Computed values

HfLaO6Sb [P312]; HSE06; κ_lat (a axis, 300 K, HSE06 BTE): 7.03 W/(m K); κ_lat along the b axis at room temperature from the phonon Boltzmann equation in HSE06: 7.03 W/(m K); component of the lattice thermal conductivity tensor along c at room temperature (DFT-HSE06, BTE): 4.78 W/(m K); mean free path above which phonons carry half of the heat at room temperature (Boltzmann transport, HSE06): 33.4 nm; average lattice thermal conductivity without isotope scattering at room temperature from the Boltzmann transport equation using HSE06: 6.30 W/(m K); proportion of heat-carrying phonon scattering due to 4-phonon interactions at room temperature (Peierls-Boltzmann equation, HSE06 hybrid functional): 4.5 %
GaSiTe [R-3m]; HSE06+D3; κ_lat (a axis, 300 K, HSE06 BTE): 31.05 W/(m K); κ_lat along the b axis at room temperature from the phonon Boltzmann equation in HSE06: 31.05 W/(m K); component of the lattice thermal conductivity tensor along c at room temperature (DFT-HSE06, BTE): 4.48 W/(m K); proportion of heat-carrying phonon scattering due to 4-phonon interactions at room temperature (Peierls-Boltzmann equation, HSE06 hybrid functional): 17.0 %; HSE06 lattice thermal conductivity along the most conductive direction at room temperature: 31.05 W/(m K); mean free path above which phonons carry half of the heat at room temperature (Boltzmann transport, HSE06): 108.9 nm